First-principles data

1. CaPtN (P4₂/mmc): r²SCAN hyperbolic window width 1.43 eV, ⟨ε_2^inter⟩ (800–2500 nm) 12
2. Y₃Ni₄In₂ (C2/m): r²SCAN hyperbolic window width 0.00 eV, ⟨ε_2^inter⟩ (800–2500 nm) 37
3. Cu8Zn (I4/mmm): r²SCAN hyperbolic window width 0.00 eV, ⟨ε_2^inter⟩ (800–2500 nm) 6.0
4. Ti₆GeTe₂ (P-62m): r²SCAN hyperbolic window width 0.00 eV, ⟨ε_2^inter⟩ (800–2500 nm) 41